r²SCAN run on LiIr3 (space group Imm2) finished: electrical resistivity at 300 K = 14.1 micro-ohm cm
PBEsol run on Sc4Ta3N5 (space group P-3m1) finished: mass density = 9.00 g/cm³, DOS at E_F = 0.22 per eV per atom
PBE run on ReK2I6 (space group P2_1/c, monoclinic) finished: mass density = 4.45 g/cm³, signed distance to the hull of all other phases (positive above) = 51 meV per atom, E_coh per atom = 2.59 eV atom⁻¹
r²SCAN+rVV10, for the best-conducting or the mean polarisation run on SnIn4 (space group P3m1, trigonal) finished: lowest plasmon energy (best-conducting or mean polarization) = 11.64 eV
r²SCAN run on AlB2-type BaGa2 (space group P6/mmm) finished: atomic volume = 28.9 Å3/atom
r²SCAN+U run on LiCrF4 (space group C2) finished: mass density = 3.55 g/cm³
PBEsol run on TaSrP2I (space group Ima2, orthorhombic) finished: calculated energy band gap = 0.00 eV
LDA+SOC run on AlNaSi (space group P4/nmm, tetragonal) finished: density of electronic states g(E) within roughly 0.2 eV on either side of the Fermi level = 0.142 states/eV per atom
SevenNet-l3i5 (machine-learned potential) run on AlCuSe2 (space group R-3m, rhombohedral) finished: E_form = -0.49 eV atom⁻¹
r²SCAN run on PdRhMn2 (space group Fm-3m, cubic) finished: mass density = 9.14 g/cm³, signed distance to the hull of all other phases (positive above) = 20 meV per atom, E_coh per atom = 4.46 eV atom⁻¹, DOS at E_F = 0.31 per eV per atom
PBE run on InAl2Cu3O6 (space group C2/m, monoclinic) (remark: doubtful: it includes the strain energy of another functional's geometry) finished: E_form = -1.67 eV atom⁻¹
r²SCAN run on CuBaSi2As3 (space group P-62m, hexagonal) finished: E_form = -0.39 eV atom⁻¹
PBEsol run on ordered In0.5Ga0.5P (space group P3m1, trigonal), +1.2% [0001] uniaxial strain finished: shear modulus (VRH average) = 39.44 GPa, E_Hill = 99.83 GPa, elastic stiffness constant C11 = 126.6 GPa, elastic stiffness constant C12 = 47.34 GPa, elastic stiffness constant C13 = 34.11 GPa
r²SCAN+rVV10 run on RbNi(SeH)Se (space group Fmm2) finished: magnetization M = 0.00 μ_B/atom
LDA run on CdPdF6 (space group R-3, rhombohedral) finished: calculated lowest direct bandgap = 1.889 eV
PBEsol run on Zn4Pb3S4 (space group P3m1, trigonal) finished: atomic volume = 23.0 Å3/atom